Simulation summary

crystal, symmetry, theory, remark, result
MnNiIrSn, Pmmm, r²SCAN, -, unit cell volume 58.97 Å³; number of formula units Z 1
Ti2ScAlO6, P4/mmm, GGA-PBE, -, cell volume 109.5 Å³; number of formula units Z 1; volume per atom 10.95 Å³
wulfenite (PbMoO4), I41/a, GGA-PBEsol, -, conventional cell volume (Z = 4) 353.1 Å³
Sc3AlN4, Cmmm, r²SCAN, -, volume of the unit cell (16 atoms) 171.5 Å³
Pb2CdSn2Te5, P4mm, PET-MAD-S 1.6 (machine-learned potential), -, unit cell volume (Z = 1) 320.1 Å³
HgMnGeO4, Pnma, r2SCAN+U+rVV10, -, cell volume V 350.0 Å³; number of formula units Z 4
CrMo3Ru2, #166, r2SCAN+SOC, -, "unit-cell volume (hexagonal axes, 18 atoms) 263.1 Å³"
Sc4BiAs2Te, #65, GGA-PBEsol, -, volume of the unit cell (Z = 2) 361.4 Å³
rhombohedral perovskite LaAlO3, -, "PBEsol, at 300 K with vibrations, on the crystal relaxed again in that", -, unit cell volume (hexagonal axes) 327.9 Å³; number of atoms in the cell 30
MnCo3Ge2, P-3m1, r²SCAN, -, unit cell volume 140.9 Å³; number of atoms in the cell 12
Zr2TaVGe2, Immm, MACE-MPA-0 (machine-learned potential), -, volume of the unit cell 214.6 Å³; number of atoms in the cell 12
OsIrAl3, #63, revTPSS, -, volume of the unit cell 271.8 Å³; number of atoms in the cell 20; volume per atom 13.59 Å³
Rh2O3(II), -, r²SCAN, -, volume of the conventional unit cell 203.0 Å³; number of formula units Z 4; volume per atom 10.15 Å³
TaNbC2, #156, GGA-PBE, -, cell volume V 135.0 Å³; number of formula units Z 3
BN, #216, GGA-PBE, -, unit cell volume 47.80 Å³; number of formula units Z 4
Mg4Ag3Sn, #166, MACE-MPA-0 (machine-learned potential), -, volume of the conventional unit cell (hexagonal axes) 473.1 Å³; number of atoms in the cell 24; volume per atom 19.71 Å³
SrGeOS2, #19, r²SCAN, -, unit-cell volume 464.0 Å³; number of atoms in the cell 20
Ba2IrZn6, #164, GGA-PBEsol, -, unit cell volume (9 atoms) 190.5 Å³
Zr3GeAs2, Immm, r²SCAN, -, volume of the conventional unit cell (Z = 2) 244.7 Å³; volume per atom 20.39 Å³
CuAgZn4, P4/mmm, r²SCAN, -, cell volume 83.76 Å³; number of formula units Z 1
Mg2HfIr3, #65, r²SCAN, -, unit cell volume 373.7 Å³; number of atoms in the cell 24
Y2TaPdS6, #14, r2SCAN+rVV10, -, unit cell volume 403.8 Å³; number of formula units Z 2
In4AlP4As, #44, MACE-MPA-0 (machine-learned potential), -, unit-cell volume 517.4 Å³; number of formula units Z 2
Heusler Ru2TaAl, Fm-3m, r²SCAN, -, unit cell volume 232.2 Å³; number of atoms in the cell 16
Ag2Cu7Al3, #44, r2SCAN+D3(BJ)-ATM, -, volume of the unit cell 310.9 Å³; number of formula units Z 2
K2SrZn2Se3S, #2, GGA-PBEsol, doubtful: it relaxed to a cell whose proportions differ from the given one's by over 8%, volume of the unit cell 482.0 Å³; number of atoms in the cell 18
MoGeSi, #107, r²SCAN, -, volume of the unit cell 85.14 Å³; number of formula units Z 2
Y2Cr2S5, #14, r2SCAN+rVV10, -, volume of the conventional unit cell 708.5 Å³; number of formula units Z 4
HfN, #194, GGA-PBE, -, unit cell volume 46.97 Å³; number of formula units Z 2
SnGeO4, #65, r²SCAN, -, unit-cell volume 128.7 Å³; number of formula units Z 2; volume per atom 10.72 Å³
Pt2AgCu2, #107, EAM (force field), -, conventional cell volume (Z = 2) 140.2 Å³
Ge5Se4S, Pnma, r2SCAN+rVV10, -, unit cell volume 914.0 Å³; number of formula units Z 4; volume per atom 22.85 Å³